Na2LiHgBr5 (space group Cmc2_1); r²SCAN+rVV10; energy above the convex hull 46 meV per atom; cohesive energy per atom 2.66 eV/atom; crystallographic density Dx 4.53 g/cc; formation energy E_f calculated with spin–orbit coupling (SOC) -1.316 eV/atom
Rb8Fe2O7 (space group P2_1/c); r²SCAN+U; occupation n_4p per Rb atom 6.0; barycentre of the filled part of the Rb 4p band referenced to the valence band edge Ev -10.93 eV; occupation n_3d per Fe atom 5.8; barycentre of the filled part of the Fe 3d band referenced to the valence band edge Ev -4.57 eV; occupation n_2p per O atom 5.3; barycentre of the filled part of the O 2p band referenced to the valence band edge Ev -1.45 eV
Ge7As7P24 (space group P-1), gap: HSE06, wavelength: 589, thickness: 500; r²SCAN+rVV10 with independent particles and HSE06's gap, where absorption reaches 1 per μm (remark: by direct transitions alone, 0.13 eV above the indirect gap); photon energy at α = 1 × 10⁴ cm⁻¹ 0.79 eV
europium borohydride (Eu(BH4)2) (space group Pbcn), (010) facet, top layer 2 H, then Eu; r2SCAN; surface relaxation Δz of the outer H atoms (relative to the slab center, outward positive) 0.27 Å
chalcopyrite AIS (space group I-42d); r2SCAN; distance between the nearest indium and sulfur atoms 2.48 Å; distance between the nearest silver and sulfur atoms 2.56 Å
Pt5Ag6 (space group C2/m); r2SCAN; Fermi-level density of states g(EF) in the presence of SOC 0.54 per eV per atom
Fe(110)/LiGaO2(010); r²SCAN+rVV10 (remark: this method failed a lab check: a work of adhesion's change between two substrates); ideal work of separation (W_sep) 1.89 J/m²; work of adhesion Wad (at most 2γ_metal) 1.89 J/m²; wetting angle 110 degrees
FeAlSi2 (space group Cmcm); PBEsol+DMFT at 600 K with a fixed double counting; proportion of states on the magnetic ions at the poorer edge of the DMFT band gap, defined as 0 if the gap is absent or set by a broad band 0.00 %